Calculated properties

crystal & space group & functional & mean interband ε2 from 800 to 2500 nm \\
\hline
Ba₂Ni₂Sn₂N & C2/m & r2SCAN & 25 \\
Zr₄NbAl₃ & P4/mmm & r2SCAN & 39 \\